## MgWCo4Ga2 (P4/mmm)
DFT (PBEsol) results
remark: another spin order may be lower
magnetic moment: 2.16 μB per formula unit

## ZnMnGeO4 (Pnma)
r2SCAN+U+rVV10 results
magnetic moment: 0.00 μB per formula unit

## Ni2RhPt8 (C2/m)
DFT (r2SCAN) results
magnetic moment: 5.34 μB per formula unit

## LiBaMgRuSi (P4/nmm)
DFT (r2SCAN) results
magnetic moment: 0.00 μB per formula unit

## EuMnCoP2 (I-4m2)
LDA+U results
remark: another spin order may be lower
magnetic moment: 6.99 μB per formula unit

## CeOTe (P3m1)
DFT (PBE) results
magnetic moment: 0.06 μB per formula unit

## olivine LiMgAsO4
r2SCAN+U results
magnetic moment: 0.00 μB per formula unit

## BaMo2As2 (I4/mmm)
DFT (r2SCAN) results
magnetic moment: 0.00 μB per formula unit

## MnCo4Pd (P2/m)
DFT (PBEsol) results
remark: another spin order may be lower
magnetic moment: 10.15 μB per formula unit

## AgNiRhF6 (P42nm)
r2SCAN+U results
magnetic moment: 0.00 μB per formula unit

## YNiAlSi (Cmc21)
DFT (r2SCAN) results
magnetic moment: 0.00 μB per formula unit

## Mg5Al6O14 (C2/m)
DFT (r2SCAN) results
magnetic moment: 0.00 μB per formula unit

## Ca2Co3Si4 (Ibam)
DFT (PBE) results
magnetic moment: 0.00 μB per formula unit

## SmPdAg2 (P4/mmm)
DFT (r2SCAN) results
remark: 4f moments left out
magnetic moment: 0.00 μB per formula unit

## CrOCl (Pmmn)
hybrid DFT (HSE06) results
magnetic moment: 3.0 μB per formula unit

## K2NiF4 (I4/mmm)
DFT (PBE) results
magnetic moment: 0.00 μB per formula unit

## PuIn2 (Fd-3m)
PBEsol+SOC results
remark: another spin order may be lower
magnetic moment: 5.48 μB per formula unit

## Li7Mn16O32 (P1)
r2SCAN+U results
magnetic moment: 0.00 μB per formula unit

## CaBi2Te4 (R-3m)
vdW-DF-cx results
magnetic moment: 0.00 μB per formula unit

## Cr2Au5Si (Pbam)
HISS results
remark: not the ground state
magnetic moment: 8.32 μB per formula unit

## Ta5Ge3 (I4/mcm)
r2SCAN+rVV10 results
magnetic moment: 0.00 μB per formula unit

## BaInF5 (P21/c)
DFT (r2SCAN) results
magnetic moment: 0.00 μB per formula unit

## Eu2(CO3)3 (C2)
DFT (r2SCAN) results
magnetic moment: 12.00 μB per formula unit

## Ta3SiC (Cmcm)
DFT (r2SCAN) results
magnetic moment: 0.00 μB per formula unit